DFT results

We ran r2SCAN on Lu2ZrH2O4 in I4/mmm and found that its magnetic moment is 0.00 μB per formula unit. When In2V2O7 in C2/m is calculated with r2SCAN+U (remark: the magnetic order is undecided), the total magnetic moment is 2.00 μB/formula unit. When LuRu3B2 in P6/mmm is calculated with r2SCAN, the total magnetic moment per formula unit is 0.00 μB. We ran r2SCAN+rVV10 on Sc3Pt2 in I4/mmm and found that its total magnetic moment is 1.44 μB per formula unit.